crystal & symmetry & functional & maximum Pockels coefficient r_max [pm/V] & maximum electro-optic figure of merit n³r [pm/V] & maximum electro-optic figure of merit n³r/ε (ε along the field) [pm/V] \\
\hline
2H-BaNiO₃ & - & r²SCAN+U & 0.00 & 0.00 & 0.00 \\
rhombohedral SrBiO₃ & R3, no. 146 & r2SCAN meta-GGA & 4.57 & 42.1 & 1.89 \\
tetragonal Sr₂Cu₂SeSF₂ & P4mm, no. 99 & r2SCAN meta-GGA & 0.79 & 8.40 & 0.64 \\
trigonal NaTlF₄ & P3₁21, no. 152 & r2SCAN meta-GGA & 0.09 & 0.39 & 0.05 \\